Simulation summary

YMgAl [#189]
functional: HSE06 with spin–orbit coupling
Seebeck coefficient at zero doping and T = 300 K: -10 μV K⁻¹
Seebeck coefficient at zero doping and T = 600 K: -19 μV K⁻¹
Seebeck coefficient at zero doping and T = 900 K: -22 μV K⁻¹

Gd$_5$As$_2$O$_{10}$F [#1]
functional: DFT (r2SCAN)
theoretical band-gap energy: 4.0 eV

Ba$_2$InGa$_3$Ge$_4$ [#115]
functional: DFT (r2SCAN)
cell volume per atom: 24 Å³ per atom

VFeP [#62]
functional: DFT (r2SCAN)
remark: With all its spins parallel, the crystal lies 7.0 meV per spin above this order in r2SCAN, which is far less than in the model. So its spins don't follow the model, and none of these values can be relied on
Neel temperature: 183 K
mean-field critical temperature: 238 K
T$_{CW}$: -281 K
spin wave (SW) bandwidth W$_{SW}$: 215 meV
largest spin-wave velocity: 100 km s⁻¹
magnon velocity (minimum): 55 km s⁻¹

YRh$_2$GeSi [#107]
functional: DFT (r2SCAN)
average Y Bader charge: 1.77 e
average Rh Bader charge: -0.93 e
average Ge Bader charge: -0.32 e
average Si Bader charge: 0.41 e

ScZr4N4 [I4/m]
functional: DFT (r2SCAN)
average Sc Bader charge: 1.47 e
average Zr Bader charge: 1.63 e
average N Bader charge: -2.00 e

Cd$_3$BeTe$_4$ [#215], mobile holes (h⁺)
functional: HSE06 with spin–orbit coupling
absolute Seebeck coefficient S(T = 900 K) at doping level N = 1e+18 cm⁻³: 649 μV K⁻¹
absolute Seebeck coefficient S(T = 900 K) at doping level N = 1e+19 cm⁻³: 452 μV K⁻¹
absolute Seebeck coefficient S(T = 900 K) at doping level N = 1e+20 cm⁻³: 258 μV K⁻¹
absolute Seebeck coefficient S(T = 900 K) at doping level N = 1e+21 cm⁻³: 100 μV K⁻¹

ZrGe$_7$O$_{16}$ [#71]
functional: hybrid DFT (HSE06)
bandgap calculated with spin–orbit coupling (SOC): 3.82 eV
ρ: 6.08 g/cc
energy relative to competing phases: 62 meV atom⁻¹

Ni$_3$In$_2$Sn [#191]
functional: DFT (r2SCAN)
G-modulus: 53.2 GPa
Young's modulus: 139 GPa
Poisson ratio (ν): 0.31
ρ: 8.55 g/cc
inverse volume compressibility: 121 GPa
universal elastic anisotropy index: 0.25

interface of Ga$_{0.25}$Al$_{0.75}$As with GaP$_{0.25}$As$_{0.75}$ (substrate: GaAs(001))
functional: HSE06 with spin–orbit coupling
conduction band offset of GaP0.25As0.75 with respect to Ga0.25Al0.75As: -0.090 eV
valence band offset of Ga0.25Al0.75As with respect to GaP0.25As0.75: -0.365 eV
theoretical E$_g$(Ga0.25Al0.75As): 1.961 eV
theoretical E$_g$(GaP0.25As0.75): 1.506 eV

α-quartz-type FePO$_4$
functional: r2SCAN+U shifted to the HSE06 gap
refractive index at 589 nm (E ⊥ c): 1.74
c-axis refractive index at 589 nm: 1.77
expt.: FePO4 (heterosite, Pnma): refractive index 1.91 (at 589 nm, greatest principal value, natural mineral, may contain Mn); FePO4 (phase not stated): refractive index 1.75 (at 589 nm, middle principal value)

Ir$_5$Co [#189], (10$\bar{1}$0) slab, 12.1 Å thick film
functional: DFT (r2SCAN)
remark: not the ground state; doubtful: it includes the strain energy of another functional's geometry
surface energy σ: 3.0 J m⁻²

CaLaAgSe$_3$ [#11], (010) slab, 8.3 Å thick film
functional: N12-SX
theoretical band-gap energy: 3.0 eV

NiTi$_2$Te$_5$ [#12]
functional: r2SCAN+rVV10
ρ: 6.20 g/cc
energy relative to competing phases: 71 meV atom⁻¹
energy of cohesion: 4.02 eV/atom
DOS at the Fermi level: 0.38 per eV per atom

Y$_6$C$_3$Se$_2$S [#12], +1.5% biaxial strain in (001), no Poisson relaxation
functional: hybrid DFT (HSE06)
theoretical minimum direct energy gap: 0.931 eV

Er$_2$WO$_6$ [#13]
functional: DFT (r2SCAN)
ρ: 9.38 g/cc
energy relative to competing phases: -55 meV atom⁻¹